First-principles data

According to r2SCAN+rVV10, C11H12Au2Cl8N2 (Ima2) has a volume of the unit cell (140 atoms) of 1981 Å³ and a volume per atom of 14.15 Å³.